Computed values

Q: What does DFT (r2SCAN) give for Sr2Ag3Al (space group #8)?
A: The energy above hull is 25 meV/atom, the cohesive energy is 2.90 eV/atom, the states at Fermi level is 0.61 per eV per atom, the unenhanced Sommerfeld coefficient is 8.58 mJ/(mol K²) and the density is 5.74 g/cm³.

Task: estimate the DFT (r2SCAN) result for Zr2CoCu (space group #123).
Answer: energy above hull 39 meV/atom, cohesive energy 5.20 eV/atom, states at Fermi level 0.69 per eV per atom, unenhanced Sommerfeld coefficient 6.52 mJ/(mol K²) and density 7.46 g/cm³

Task: estimate the DFT (r2SCAN) result for Sr2Ir3CuSb4 (space group P-4m2).
Answer: energy above hull 62 meV/atom, cohesive energy 4.46 eV/atom, states at Fermi level 0.46 per eV per atom, unenhanced Sommerfeld coefficient 10.9 mJ/(mol K²), density 9.69 g/cm³ and formation energy with spin-orbit coupling -0.541 eV/atom

Task: estimate the DFT (r2SCAN) result for SrAu10In (space group #47).
Answer: energy above hull 38 meV/atom, cohesive energy 3.45 eV/atom, states at Fermi level 0.34 per eV per atom, unenhanced Sommerfeld coefficient 9.5 mJ/(mol K²), density 14.34 g/cm³ and formation energy with spin-orbit coupling -0.253 eV/atom

Q: What does DFT (r2SCAN) give for Ca2NiPt3Ge4 (space group #115)?
A: The energy above hull is 19 meV/atom, the cohesive energy is 4.89 eV/atom, the states at Fermi level is 0.46 per eV per atom, the unenhanced Sommerfeld coefficient is 10.8 mJ/(mol K²), the density is 9.23 g/cm³ and the formation energy with spin-orbit coupling is -0.744 eV/atom.

Q: What does DFT (r2SCAN) give for Ca2RhPd (space group #123)?
A: The energy above hull is 83 meV/atom, the cohesive energy is 3.90 eV/atom, the states at Fermi level is 0.33 per eV per atom, the unenhanced Sommerfeld coefficient is 3.12 mJ/(mol K²) and the density is 5.89 g/cm³.

Task: estimate the r2SCAN+rVV10 result for RbNiPaTe4 (space group #11).
Answer: energy above hull 59 meV/atom, cohesive energy 4.04 eV/atom, states at Fermi level 0.51 per eV per atom, unenhanced Sommerfeld coefficient 8.47 mJ/(mol K²), density 6.79 g/cm³ and formation energy with spin-orbit coupling -0.819 eV/atom

Q: What does DFT (r2SCAN) give for ordered Hf0.5Ti0.5As0.5P0.5 (space group #187)?
A: The energy above hull is 6 meV/atom, the cohesive energy is 5.61 eV/atom, the states at Fermi level is 0.31 per eV per atom, the unenhanced Sommerfeld coefficient is 1.48 mJ/(mol K²), the density is 7.88 g/cm³ and the formation energy with spin-orbit coupling is -1.288 eV/atom.